Simulation summary

crystal  space group  theory  result
NiGe  P4/nmm  DFT (r2SCAN)  cell volume V 51.84 Å³; number of atoms in the cell 4
NbRuC  P4/nmm  DFT (r2SCAN)  unit cell volume (Z = 2) 73.61 Å³
Ba<sub>3</sub>SrZnAu  Pmm2  r²SCAN+D4+SOC  unit cell volume 247.0 Å³; number of formula units Z 1
Pb<sub>2</sub>SeTe  Fd-3m  DFT (PBEsol)  conventional cell volume 1966 Å³; number of atoms in the cell 64